Simulation summary

Au₄AgCuAl₂ (R3̄m, no. 166); vdW-DF3-opt1 (remark: doubtful: it includes the strain energy of another functional's geometry); ΔEf: -0.2 eV per atom